With rVV10, we obtain for a sheet of VSe2H (two layers, turned 180°, Se over Se) a conduction band minimum below the vacuum level of 4.6 eV.
Calculations on tetragonal Zr10CrSb4As (No. 97) with DFT-r2SCAN yield a main component Vzz of the EFG tensor at Cr of 5.02 ×10²¹ V/m², a chromium electric field gradient (EFG) asymmetry parameter of 0.00, a magnitude of the Cr quadrupole coupling constant of 18.2 MHz, a highest-frequency Cr NQR line of 9.10 MHz, a main component Vzz of the EFG tensor at Sb of 12.0 ×10²¹ V/m² and an antimony electric field gradient (EFG) asymmetry parameter of 0.98.
With r2SCAN+rVV10, we obtain for orthorhombic TlGdMnSe3 (No. 63) a main component Vzz of the EFG tensor at Tl of 3.51 ×10²¹ V/m², a thallium electric field gradient (EFG) asymmetry parameter of 0.33, a main component Vzz of the EFG tensor at Gd of 6.95 ×10²¹ V/m², a gadolinium electric field gradient (EFG) asymmetry parameter of 0.37, a magnitude of the Gd quadrupole coupling constant of 213 MHz and a highest-frequency Gd NQR line of 109 MHz.
With DFT-r2SCAN, we obtain for orthorhombic LaCuGa (No. 62) an Im ε_inter at ħω = 3 eV of 10 and an Im ε_inter at ħω = 5 eV of 7.5.
Calculations on Ca3Mg3Te2O12 (R3) with r2SCAN+rVV10 yield an enthalpy of formation of -2.5 eV/atom.
With DFT-HSE06, we obtain for KBeScS3 (Cmcm) a theoretical minimum direct energy gap of 3.17 eV and a theoretical SOC-corrected band gap of 3.08 eV.
With ensemble Monte Carlo (on r2SCAN's valleys corrected by HSE06, with an input set by hand), we obtain for tetragonal MgCdSn2As4 (No. 82) (bands: hse06, direction: fastest, kelvin: 300, field: 100, length: 50, height: 0.42) (remark: with an input chosen by hand) an electron vd,max of 2.04 10⁷ cm/s, a field E at which electron vd reaches 90% of v_max of 2.9 kV/cm, a threshold field Eth for peak electron velocity of 4.0 kV/cm, an electron velocity roll-off from the peak field Ep to 2E_p of 36 %, a v_drift (electrons, F = 100 kV/cm) of 0.53 10⁷ cm/s and an electron ⟨E⟩ at 100 kV/cm of 0.678 eV.
Calculations on rhombohedral SrMg2Ag4Zn (No. 166) with DFT-r2SCAN yield a mean net atomic charge of Sr from Bader analysis of 1.39 e, a mean net atomic charge of Mg from Bader analysis of 1.46 e, a mean net atomic charge of Ag from Bader analysis of -1.11 e and a mean net atomic charge of Zn from Bader analysis of 0.12 e.
With HSE06+BSE, we obtain for hexagonal beryllium oxide (BeO) (No. 176) (external pressure of 6 GPa) a binding energy E_bind of the lowest momentum-direct exciton of 0.817 eV, a lowest dipole-allowed exciton energy of 7.706 eV and an index of refraction at 589 nm (excitons included) of 1.683. Experiment gives BeO (P63mc) at ambient pressure a refractive index of 1.679 (long-wavelength limit, n infinity). Experiment gives BeO (wurtzite, P63mc) at ambient pressure an exciton binding energy of 0.175 eV.
Calculations on orthorhombic TiRh5 (No. 65) (+2% axial strain along [001] at fixed cross-section) with DFT-r2SCAN yield a lowest zone-centre optic mode frequency (negative when imaginary) of 123.1 cm^-1.
Calculations on orthorhombic Sr2Pd3Sn4 (No. 69) with DFT-r2SCAN yield a N(EF) with SOC of 0.48 per eV per atom.
With DFT-r2SCAN, we obtain for orthorhombic MgPt2AuO6 (No. 65) a ⟨V_Bader⟩(Mg) of 5.3 Å³, a ⟨V_Bader⟩(Pt) of 13.8 Å³, a ⟨V_Bader⟩(Au) of 17.1 Å³ and a ⟨V_Bader⟩(O) of 11.0 Å³.